Crystal & Space group & System & Theory & Remark & Result \\
\hline
YBa$_{2}$Au$_{3}$O$_{6}$ & P4/mmm & at the lattice parameters of YBa$_{2}$Cu$_{3}$O$_{6}$ & HSE & doubtful & density of electronic states g(E) within roughly 0.4 eV on either side of the Fermi level 0.118 states/eV per atom \\
Co$_{5}$Ga$_{6}$ & Immm & - & r²SCAN & doubtful: the average over energy may be far from the value at the Fermi level itself, and can even change the other way & density of electronic states g(E) within roughly 0.4 eV on either side of the Fermi level 0.472 states/eV per atom \\
VPd$_{12}$ & Im$\bar{3}$ & - & LDA & - & density of electronic states g(E) within roughly 0.4 eV on either side of the Fermi level 1.272 states/eV per atom \\
ScRuFe$_{2}$C & P4/mmm & - & HSEsol & - & density of electronic states g(E) within roughly 0.4 eV on either side of the Fermi level 0.428 states/eV per atom; spin polarization P close to the Fermi level -14.88 %; highest spin magnetic moment among all atomic sites 2.651 μ_B \\
MgHfZr & P2/m & 1/1 superlattice & PBEsol+SOC & - & density of electronic states g(E) within roughly 0.4 eV on either side of the Fermi level 0.784 states/eV per atom \\
Mn$_{2}$VCo$_{6}$Ge$_{3}$ & Immm & - & rev-vdW-DF2 & - & density of electronic states g(E) within roughly 0.4 eV on either side of the Fermi level 0.660 states/eV per atom; spin polarization P close to the Fermi level 16.62 %; highest spin magnetic moment among all atomic sites 3.157 μ_B \\
MgPt3 & Pm-3m & neutral Mg vacancy, 32-atom cell & HSEsol & - & density of electronic states g(E) within roughly 0.4 eV on either side of the Fermi level 0.657 states/eV per atom \\
Ni$_{3}$Si$_{4}$ & C2/m & - & LDA & - & density of electronic states g(E) within roughly 0.4 eV on either side of the Fermi level 0.319 states/eV per atom \\
CaPdNi$_{2}$ & R$\bar{3}$m & neutral Pd vacancy (6-fold site), 36 atoms/cell & HSE & - & density of electronic states g(E) within roughly 0.4 eV on either side of the Fermi level 0.293 states/eV per atom; spin polarization P close to the Fermi level -26.23 %; total magnetization of the cell 10.18 μ_B; highest spin magnetic moment among all atomic sites 0.776 μ_B \\
RuCuSn$_{4}$ & Fmmm & Pb-for-Sn substitution, site fraction 1/16 & LDA & - & density of electronic states g(E) within roughly 0.4 eV on either side of the Fermi level 0.394 states/eV per atom \\
La$_{2}$PdGe$_{2}$ & C2/m & Ni-for-Pd substitution, site fraction 1/6 & GGA-PBEsol & - & density of electronic states g(E) within roughly 0.4 eV on either side of the Fermi level 0.682 states/eV per atom \\
Cr$_{2}$NiPt$_{5}$ & I4/mmm & - & GGA-PBEsol & - & density of electronic states g(E) within roughly 0.4 eV on either side of the Fermi level 1.136 states/eV per atom; spin polarization P close to the Fermi level 58.07 %; Voigt–Reuss–Hill shear modulus 121.5 GPa; E$_{VRH}$ 314.3 GPa; maximum zone-centre vibrational frequency of the computational cell 238.4 cm-1; highest spin magnetic moment among all atomic sites 2.621 μ_B \\
ScHfPd$_{6}$ & P4/mmm & Co-for-Pd substitution (next to 8 Pd and 4 Sc), site fraction 1/24 & r²SCAN & doubtful & density of electronic states g(E) within roughly 0.4 eV on either side of the Fermi level 0.214 states/eV per atom \\
La2Ag2O5 & C2/m & - & r²SCAN & - & density of electronic states g(E) within roughly 0.4 eV on either side of the Fermi level 0.214 states/eV per atom \\
ordered Ga$_{1.5}$Al$_{0.5}$NSb & P1 & - & BLYP & - & density of electronic states g(E) within roughly 0.4 eV on either side of the Fermi level 0.182 states/eV per atom \\
Sc$_{3}$Ni$_{7}$P$_{4}$ & C2/m & Mn-for-Ni substitution (site 2 of 4), site fraction 1/14 & GGA-PBEsol & - & density of electronic states g(E) within roughly 0.4 eV on either side of the Fermi level 0.594 states/eV per atom; spin polarization P close to the Fermi level 0.83 %; total magnetization of the cell 2.6 μ_B; highest spin magnetic moment among all atomic sites 2.084 μ_B \\
Pd$_{3}$NiSn$_{2}$Sb$_{6}$ & R$\bar{3}$ & - & GGA-PBEsol & - & density of electronic states g(E) within roughly 0.4 eV on either side of the Fermi level 0.438 states/eV per atom \\
ThIrAl & P31m & - & mBEEF & - & density of electronic states g(E) within roughly 0.4 eV on either side of the Fermi level 0.623 states/eV per atom \\
Hf$_{2}$GaC & R$\bar{3}$m & - & GGA-PBEsol & - & density of electronic states g(E) within roughly 0.4 eV on either side of the Fermi level 0.302 states/eV per atom \\
Au4In3SnSb4 & Cm & - & GGA-PBEsol & - & density of electronic states g(E) within roughly 0.4 eV on either side of the Fermi level 0.387 states/eV per atom \\
Pd$_{3}$InSn$_{2}$ & C2/m & Cd-for-In substitution, site fraction 1/6 & OFR2 & - & density of electronic states g(E) within roughly 0.4 eV on either side of the Fermi level 0.443 states/eV per atom \\
FeReAu2Ga4 & Pmm2 & 1 + 1 superlattice & HISS & - & density of electronic states g(E) within roughly 0.4 eV on either side of the Fermi level 0.262 states/eV per atom; spin polarization P close to the Fermi level 7.16 %; highest spin magnetic moment among all atomic sites 2.639 μ_B \\
MgOsO$_{4}$ & Pnc2 & - & r²SCAN & - & density of electronic states g(E) within roughly 0.4 eV on either side of the Fermi level 0.525 states/eV per atom \\
TaMo3Se8 & P-6m2 & -1.6% biaxial strain in the (0001) plane & LDA & - & density of electronic states g(E) within roughly 0.4 eV on either side of the Fermi level 0.216 states/eV per atom \\
Zn$_{2}$HgTe$_{3}$ & I2$_{1}$2$_{1}$2$_{1}$ & - & GGA-PBEsol & - & density of electronic states g(E) within roughly 0.4 eV on either side of the Fermi level 0.057 states/eV per atom; mixing energy relative to ZnTe and HgTe in the P6422 structure 9.496 meV/atom \\
RuRh$_{2}$Co$_{2}$ & P3m1 & Fe-for-Co substitution (next to 12 Co), doped with 25% iron & GGA-PBEsol & - & density of electronic states g(E) within roughly 0.4 eV on either side of the Fermi level 1.339 states/eV per atom; spin polarization P close to the Fermi level -6.99 %; total magnetization of the cell 7.057 μ_B; highest spin magnetic moment among all atomic sites 2.514 μ_B \\
V$_{2}$NbMoTe$_{8}$ & Pmm2 & - & rVV10 & - & density of electronic states g(E) within roughly 0.4 eV on either side of the Fermi level 0.582 states/eV per atom; spin polarization P close to the Fermi level -4.32 %; highest spin magnetic moment among all atomic sites 1.038 μ_B \\
La$_{2}$Pd$_{3}$PtAgGa$_{3}$ & Cm & (001)-plane biaxial strain: -1% & r²SCAN & doubtful: it relaxed to a cell whose proportions differ from the given one's by over 8% & density of electronic states g(E) within roughly 0.4 eV on either side of the Fermi level 0.558 states/eV per atom; strain energy 1.120 meV/atom; mean biaxial stress (tension positive) -0.565 GPa \\
MgCdIn & F-43m & - & vdW-DF-cx & - & density of electronic states g(E) within roughly 0.4 eV on either side of the Fermi level 0.374 states/eV per atom \\
beta-dichromium nitride & - & - & HSE & - & density of electronic states g(E) within roughly 0.4 eV on either side of the Fermi level 0.619 states/eV per atom \\
ScRuAl$_{5}$ & P4/mmm & - & vdW-DF3-opt2 & - & density of electronic states g(E) within roughly 0.4 eV on either side of the Fermi level 0.379 states/eV per atom \\
YCoSi & P4/nmm & - & optPBE-vdW & - & density of electronic states g(E) within roughly 0.4 eV on either side of the Fermi level 0.848 states/eV per atom; spin polarization P close to the Fermi level 13.02 %; highest spin magnetic moment among all atomic sites 0.248 μ_B \\